BeY3CrS7 (P63), P substituting for S (site 2 of 3), 1 in 14 by DFT-PBEsol (remark: not the ground state; doubtful: the moment doesn't fit the electron count, so bands are partly filled on this k-mesh) -> net spin moment of the cell 4.506 μB, largest spin moment on one atom 2.126 μB
Li2CuAsS4 (I-42m), Cl substituting for S, 1 in 20 by DFT-PBEsol -> net spin moment of the cell 0.995 μB, largest spin moment on one atom 0.105 μB